First-principles data

Compound  Space group  System  Method  Result
Ba6Mg11F34  #2  -  r2SCAN  elastic constant (C45) -0.2 GPa; elastic constant (C46) 2.4 GPa; elastic constant (C56) 2.2 GPa
Ta3W3Mo2  #71  -  r2SCAN  mean Bader basin volume (Ta) 14.7 Å³; mean Bader basin volume (W) 18.5 Å³; mean Bader basin volume (Mo) 16.2 Å³
Y5Ga6  #65  -  r2SCAN  electrons per atom (filled shells, Y 4d) 1.9; band centre from the Fermi level (filled shells, Y 4d) -1.62 eV; electrons per atom (filled shells, Ga 4s) 1.0; band centre from the Fermi level (filled shells, Ga 4s) -6.45 eV; electrons per atom (filled shells, Ga 4p) 2.4; band centre from the Fermi level (filled shells, Ga 4p) -2.12 eV
Cu2MoTe4  #121  spin-unpolarized  r2SCAN+rVV10  volume 27.6 Å³/atom